Calculations on NiAs-type ScTe in P63/mmc (wavelength: 633, thickness: 10) with r2SCAN meta-GGA yield an a* (+ red, − green) of 4, a CIELAB yellow-blue coordinate b* of -6, a chroma in the L*a*b* color space of 7, a planar-surface αs of 58 %, a T_vis (daylight, 10 nm thick film) of 65 % and a width of the photon-energy range with indefinite permittivity of 0.00 eV. With r2SCAN meta-GGA, we obtain for LiMgGa10O16 in C2221 (wavelength: 633, thickness: 10) an a* (+ red, − green) of -5, a CIELAB yellow-blue coordinate b* of -12, a chroma in the L*a*b* color space of 13, a planar-surface αs of 71 %, a T_vis (daylight, 10 nm thick film) of 98 % and a width of the photon-energy range with indefinite permittivity of 0.00 eV.